Computed values

DFT-r2SCAN run on Ni3Zn2Ga (P4/mmm) finished: average volume per atom = 12 Å³ per atom
r²SCAN+rVV10 run on C5H6BrNO4S (P21/c) finished: principal component of the electric field gradient at the nitrogen site = -3.00 ×10²¹ V/m², (Vxx − Vyy)/Vzz at the N site = 0.07, N quadrupolar coupling constant CQ (absolute value) = 1.48 MHz, highest N NQR frequency = 1.14 MHz, principal component of the electric field gradient at the sulfur site = -1.35 ×10²¹ V/m², (Vxx − Vyy)/Vzz at the S site = 0.37
DFT-r2SCAN run on montebrasite (LiAlPO5H) finished: peak center of the strongest Raman line = 3543 1/cm, area percentage of the strongest Raman peak = 30, scattering efficiency of the most intense Raman band = 38 ×10⁻⁹ per cm per sr, Raman efficiency summed over all modes = 130 ×10⁻⁹ per cm per sr, ⟨ε∞⟩ = 2.64
r²SCAN+rVV10 run on Sn(100) with an InBi(102) overlayer finished: work of separation (WoS) = 0.58 J/m2, closest atomic contact across the interface = 2.92 Å, work function of the film minus that of the substrate = -0.01 eV